First-principles data

monoclinic Sr3CuIn3 (C2/m)
functional: r²SCAN
Vzz(Cu): -4.21 ×10²¹ V/m²
Cu-site field-gradient asymmetry parameter: 0.26
Cu NQCC (absolute value): 22.4 MHz
highest Cu NQR frequency: 11.3 MHz

Sc4RhAg (F-43m)
functional: r²SCAN
Vzz(Rh): 8.00 ×10²¹ V/m²
Rh-site field-gradient asymmetry parameter: 0.00
Vzz(Ag): -2.82 ×10²¹ V/m²
Ag-site field-gradient asymmetry parameter: 0.00

Ti12Al3Sn (Pmmm)
functional: r²SCAN
Vzz(Sn): 1.71 ×10²¹ V/m²
Sn-site field-gradient asymmetry parameter: 0.27

orthorhombic HfZr2P (Cmcm)
functional: r²SCAN
Vzz(Hf): 16.1 ×10²¹ V/m²
Hf-site field-gradient asymmetry parameter: 0.76
Hf NQCC (absolute value): 1310 MHz
highest Hf NQR frequency: 263 MHz
Vzz(Zr): 1.57 ×10²¹ V/m²
Zr-site field-gradient asymmetry parameter: 0.20

orthorhombic AcBrF2 (Cmcm)
functional: r²SCAN
Vzz(F): -2.35 ×10²¹ V/m²
F-site field-gradient asymmetry parameter: 0.16

monoclinic Sr7CaMn3Ti5O24 (Cm)
functional: r2SCAN+U
Vzz(Ca): 0.92 ×10²¹ V/m²
Ca-site field-gradient asymmetry parameter: 0.49
Ca NQCC (absolute value): 0.904 MHz
highest Ca NQR frequency: 0.189 MHz

orthorhombic Co2HfGe (Cmcm)
functional: r²SCAN
Vzz(Co): 4.22 ×10²¹ V/m²
Co-site field-gradient asymmetry parameter: 0.04
Co NQCC (absolute value): 42.8 MHz
highest Co NQR frequency: 9.17 MHz
Vzz(Hf): 14.3 ×10²¹ V/m²
Hf-site field-gradient asymmetry parameter: 0.20

CeCo4B4-type erbium rhodium boride
functional: r²SCAN
Vzz(Rh): -3.00 ×10²¹ V/m²
Rh-site field-gradient asymmetry parameter: 0.49
Vzz(B): -0.43 ×10²¹ V/m²
B-site field-gradient asymmetry parameter: 0.48
B NQCC (absolute value): 0.423 MHz
highest B NQR frequency: 0.220 MHz

Sc3Cu2Ag3 (P-62m)
functional: r²SCAN
Vzz(Sc): 1.65 ×10²¹ V/m²
Sc-site field-gradient asymmetry parameter: 0.59
Sc NQCC (absolute value): 8.79 MHz
highest Sc NQR frequency: 1.82 MHz
Vzz(Cu): 3.42 ×10²¹ V/m²
Cu-site field-gradient asymmetry parameter: 0.00

tetragonal Ti2VCo3 (P4/mmm)
functional: r²SCAN
Vzz(Ti): -0.41 ×10²¹ V/m²
Ti-site field-gradient asymmetry parameter: 0.00
Ti NQCC (absolute value): 2.47 MHz
highest Ti NQR frequency: 0.530 MHz
Vzz(V): -0.14 ×10²¹ V/m²
V-site field-gradient asymmetry parameter: 0.00

cubic Ce6Ni6P17 (I-43m)
functional: r²SCAN
Vzz(Ni): -3.30 ×10²¹ V/m²
Ni-site field-gradient asymmetry parameter: 0.02
Ni NQCC (absolute value): 12.9 MHz
highest Ni NQR frequency: 6.46 MHz

triclinic C10H24CdCl2N4S2 (P-1)
functional: r2SCAN+rVV10
Vzz(Cl): 5.73 ×10²¹ V/m²
Cl-site field-gradient asymmetry parameter: 0.42
Cl NQCC (absolute value): 11.3 MHz
highest Cl NQR frequency: 5.82 MHz